First-principles data

## La6AgIn3 (P21/m)
DFT (r2SCAN) results
E_above_hull: 48 meV/atom
energy of cohesion: 3.81 eV atom⁻¹
electronic density of states at the Fermi level N(E_F): 0.87 per eV per atom
bare Sommerfeld coefficient: 20.4 mJ/(mol K²)
ρ: 6.84 g/cm3

## ScNb2Al (P4/mmm)
DFT (r2SCAN) results
E_above_hull: 112 meV/atom
energy of cohesion: 5.28 eV atom⁻¹
electronic density of states at the Fermi level N(E_F): 0.60 per eV per atom
bare Sommerfeld coefficient: 5.60 mJ/(mol K²)
ρ: 5.81 g/cm3

## Ca2AgOsO6 (R3)
DFT (r2SCAN) results
E_above_hull: 14 meV/atom
energy of cohesion: 5.07 eV atom⁻¹
electronic density of states at the Fermi level N(E_F): 0.40 per eV per atom
bare Sommerfeld coefficient: 9.4 mJ/(mol K²)
ρ: 5.88 g/cm3
ΔH_f (incl. SOC): -1.858 eV atom⁻¹

## Ba2Pt4Ga3Sb (P-4m2)
DFT (r2SCAN) results
E_above_hull: 51 meV/atom
energy of cohesion: 4.66 eV atom⁻¹
electronic density of states at the Fermi level N(E_F): 0.36 per eV per atom
bare Sommerfeld coefficient: 8.5 mJ/(mol K²)
ρ: 10.57 g/cm3
ΔH_f (incl. SOC): -0.847 eV atom⁻¹

## Cs3Fe2Cl8 (C2/m)
r2SCAN+U+rVV10 results
E_above_hull: 48 meV/atom
electronic density of states at the Fermi level N(E_F): 0.76 per eV per atom
bare Sommerfeld coefficient: 23.1 mJ/(mol K²)
ρ: 3.16 g/cm3

## La3AlGe (Fmmm)
DFT (r2SCAN) results
E_above_hull: 44 meV/atom
energy of cohesion: 4.46 eV atom⁻¹
electronic density of states at the Fermi level N(E_F): 0.55 per eV per atom
bare Sommerfeld coefficient: 6.50 mJ/(mol K²)
ρ: 5.99 g/cm3

## NiCu (Pnma)
DFT (r2SCAN) results
E_above_hull: 52 meV/atom
energy of cohesion: 4.22 eV atom⁻¹
electronic density of states at the Fermi level N(E_F): 0.79 per eV per atom
bare Sommerfeld coefficient: 3.72 mJ/(mol K²)
ρ: 9.30 g/cm3

## MgInF6 (Fm-3m)
DFT (r2SCAN) results
E_above_hull: 167 meV/atom
energy of cohesion: 3.85 eV atom⁻¹
electronic density of states at the Fermi level N(E_F): 0.80 per eV per atom
bare Sommerfeld coefficient: 15.12 mJ/(mol K²)
ρ: 3.21 g/cm3

## Ba5PtAu2O (Cmc21)
DFT (r2SCAN) results
E_above_hull: 42 meV/atom
energy of cohesion: 4.00 eV atom⁻¹
electronic density of states at the Fermi level N(E_F): 0.48 per eV per atom
bare Sommerfeld coefficient: 10.08 mJ/(mol K²)
ρ: 6.86 g/cm3
ΔH_f (incl. SOC): -1.142 eV atom⁻¹

## FeRh4Al3 (P4/mmm)
DFT (r2SCAN) results
E_above_hull: 6 meV/atom
energy of cohesion: 5.59 eV atom⁻¹
electronic density of states at the Fermi level N(E_F): 0.25 per eV per atom
bare Sommerfeld coefficient: 4.64 mJ/(mol K²)
ρ: 8.59 g/cm3

## NaSr2TeO6 (P21/c)
DFT (r2SCAN) results
E_above_hull: 55 meV/atom
energy of cohesion: 4.52 eV atom⁻¹
electronic density of states at the Fermi level N(E_F): 0.36 per eV per atom
bare Sommerfeld coefficient: 8.4 mJ/(mol K²)
ρ: 5.01 g/cm3
ΔH_f (incl. SOC): -2.110 eV atom⁻¹

## Pd4Ag3Au (I4/mmm)
DFT (r2SCAN) results
E_above_hull: 12 meV/atom
energy of cohesion: 3.63 eV atom⁻¹
electronic density of states at the Fermi level N(E_F): 0.42 per eV per atom
bare Sommerfeld coefficient: 7.92 mJ/(mol K²)
ρ: 12.25 g/cm3
ΔH_f (incl. SOC): -0.079 eV atom⁻¹

## Sc4Te5Se (C2/m)
r2SCAN+rVV10 results
E_above_hull: 90 meV/atom
energy of cohesion: 4.65 eV atom⁻¹
electronic density of states at the Fermi level N(E_F): 0.17 per eV per atom
bare Sommerfeld coefficient: 4.0 mJ/(mol K²)
ρ: 5.23 g/cm3
ΔH_f (incl. SOC): -1.436 eV atom⁻¹

## CsAg2P2Se6 (P-1)
r2SCAN+rVV10 results
E_above_hull: 32 meV/atom
energy of cohesion: 3.13 eV atom⁻¹
electronic density of states at the Fermi level N(E_F): 0.52 per eV per atom
bare Sommerfeld coefficient: 13.4 mJ/(mol K²)
ρ: 4.79 g/cm3

## MoRh4Pt2 (P1)
DFT (r2SCAN) results
E_above_hull: 33 meV/atom
energy of cohesion: 5.73 eV atom⁻¹
electronic density of states at the Fermi level N(E_F): 0.84 per eV per atom
bare Sommerfeld coefficient: 13.86 mJ/(mol K²)
ρ: 14.83 g/cm3
ΔH_f (incl. SOC): -0.190 eV atom⁻¹

## Ba2CaPt2 (P4/mbm)
DFT (r2SCAN) results
E_above_hull: 81 meV/atom
energy of cohesion: 4.26 eV atom⁻¹
electronic density of states at the Fermi level N(E_F): 0.23 per eV per atom
bare Sommerfeld coefficient: 2.65 mJ/(mol K²)
ρ: 7.66 g/cm3
ΔH_f (incl. SOC): -0.693 eV atom⁻¹

## ThTe2Cl2 (C2/m)
r2SCAN+rVV10 results
E_above_hull: 44 meV/atom
energy of cohesion: 4.50 eV atom⁻¹
electronic density of states at the Fermi level N(E_F): 0.19 per eV per atom
bare Sommerfeld coefficient: 2.30 mJ/(mol K²)
ρ: 5.82 g/cm3
ΔH_f (incl. SOC): -1.705 eV atom⁻¹

## Mg5Au4Ga4 (I4/m)
DFT (r2SCAN) results
E_above_hull: 78 meV/atom
energy of cohesion: 2.94 eV atom⁻¹
electronic density of states at the Fermi level N(E_F): 0.32 per eV per atom
bare Sommerfeld coefficient: 9.8 mJ/(mol K²)
ρ: 8.17 g/cm3
ΔH_f (incl. SOC): -0.371 eV atom⁻¹

## Ce6Pa4O19 (Cm)
DFT (r2SCAN) results
E_above_hull: 32 meV/atom
energy of cohesion: 7.45 eV atom⁻¹
electronic density of states at the Fermi level N(E_F): 0.55 per eV per atom
bare Sommerfeld coefficient: 37.4 mJ/(mol K²)
ρ: 8.21 g/cm3
ΔH_f (incl. SOC): -3.895 eV atom⁻¹

## Sr8P5Se (I-4)
r2SCAN+rVV10 results
E_above_hull: 9 meV/atom
energy of cohesion: 4.00 eV atom⁻¹
electronic density of states at the Fermi level N(E_F): 0.59 per eV per atom
bare Sommerfeld coefficient: 19.6 mJ/(mol K²)
ρ: 3.94 g/cm3

## NbTe3 (Cmcm)
r2SCAN+rVV10 results
E_above_hull: 65 meV/atom
energy of cohesion: 3.95 eV atom⁻¹
electronic density of states at the Fermi level N(E_F): 0.35 per eV per atom
bare Sommerfeld coefficient: 3.32 mJ/(mol K²)
ρ: 7.14 g/cm3
ΔH_f (incl. SOC): -0.376 eV atom⁻¹

## Sr2Au6AlSi (R-3m)
DFT (r2SCAN) results
E_above_hull: 72 meV/atom
energy of cohesion: 3.81 eV atom⁻¹
electronic density of states at the Fermi level N(E_F): 0.32 per eV per atom
bare Sommerfeld coefficient: 7.4 mJ/(mol K²)
ρ: 10.32 g/cm3
ΔH_f (incl. SOC): -0.582 eV atom⁻¹

## Ti3IrO (I4/mcm)
DFT (r2SCAN) results
E_above_hull: 6 meV/atom
energy of cohesion: 6.40 eV atom⁻¹
electronic density of states at the Fermi level N(E_F): 0.54 per eV per atom
bare Sommerfeld coefficient: 6.40 mJ/(mol K²)
ρ: 8.70 g/cm3
ΔH_f (incl. SOC): -1.596 eV atom⁻¹

## PrRh2B2C (I4/mmm)
DFT (r2SCAN) results
E_above_hull: 0.0 meV/atom
electronic density of states at the Fermi level N(E_F): 0.31 per eV per atom
bare Sommerfeld coefficient: 4.44 mJ/(mol K²)
ρ: 8.24 g/cm3